MgZnZr<sub>6</sub>O<sub>2</sub> in Fm-3m, No. 225
functional: MACE-MPA-0 (machine-learned potential)
unit cell volume (40 atoms): 714.6 Å³